First-principles data

CsTl2ScI6 (R3) | r2SCAN+rVV10 | volume of the unit cell (hexagonal axes, Z = 3) 1391 Å³
Cu2GeSTeSe (P1) | DFT (r2SCAN) | volume of the unit cell (Z = 1) 132.6 Å³ | volume per atom 22.10 Å³